Formula	Space group	Case	Functional	E_ZPL (electron capture, initial charge 0) [eV]	Franck–Condon relaxation energy on electron trapping by the 0 charge state [eV]	Average phonon energy ⟨ħω⟩ for electron trapping at a defect of charge 0 [meV]	Huang–Rhys factor S (lower bound, electron capture, q = 0)	Classical barrier for nonradiative electron capture in the 0 charge state [eV]	Emission peak energy for radiative electron capture in charge state 0 [eV]
InSiO₃	P-31m, No. 162	carbon-for-oxygen substitution	r²SCAN with HSE06 band edges	2.26	0.95	70	13.7	0.45	1.31